Simulation summary

Compound	Functional	Remark	Electronic dielectric constant	Static dielectric constant
amorphous Si52B28Ge12Sr8 oxide	r2SCAN+rVV10	a learned potential made the glass	2.29	4.93
hafnium lanthanum scandium oxynitride glass (Hf0.51La0.29Sc0.2O1.298N0.305)	r2SCAN+rVV10	a learned potential made the glass	4.91	23.9
amorphous Ga41Sn38Zn21 oxide	r2SCAN+rVV10	a learned potential made the glass	4.02	14.2
silicon boron oxynitride glass (Si0.78B0.22O1.351N0.359)	r2SCAN+rVV10	a learned potential made the glass; the cells have voids	2.47	4.49
Ta0.62Si0.38O2.31 glass	r2SCAN+rVV10	a learned potential made the glass	3.39	11.6
amorphous InWZnOx (In:W:Zn = 71:16:13)	r2SCAN+rVV10	a learned potential made the glass	4.44	18.8
Hf0.52Zr0.31Si0.17Ox glass	r2SCAN+rVV10	a learned potential made the glass	4.09	17.9
Nb0.66Ta0.13Zn0.08Te0.13O2.31 glass	r2SCAN+rVV10	a learned potential made the glass	4.44	28.0
aluminum silicon oxynitride glass (Al0.51Si0.49O0.819N0.618)	r2SCAN+rVV10	a learned potential made the glass	3.20	7.59
hafnium zirconium oxynitride glass (Hf0.54Zr0.46O1.15N0.567)	r2SCAN+rVV10	a learned potential made the glass	5.63	26.9
Ti0.85Sc0.1Zr0.05O1.95 glass	r2SCAN+rVV10	a learned potential made the glass	5.49	30.4